Computed values

r²SCAN + SOC predicts that NbFe₄Ir (space group No. 216) has a net spin magnetization of 1.51 T.
r²SCAN + SOC predicts that VCrIrPt (space group No. 47) has a net spin magnetization of 0.31 T.
r²SCAN + SOC gives TlCrBr₄ (space group No. 15) a net spin magnetization of 0.19 T.
r²SCAN + SOC gives NbVO₄ (space group No. 14) a net spin magnetization of 0.35 T.
r²SCAN + SOC predicts that ordered Zr₀.₈Ti₀.₂Fe (space group No. 123) has a net spin magnetization of 0.29 T.
r²SCAN + SOC gives Sc₂MgFe (space group No. 123) a net spin magnetization of 0.14 T.
r²SCAN + SOC gives CrCuAu₆ (space group No. 123) a net spin magnetization of 0.40 T.
r²SCAN + SOC predicts that Ni₇Rh₂Cu (space group No. 2) has a net spin magnetization of 0.71 T.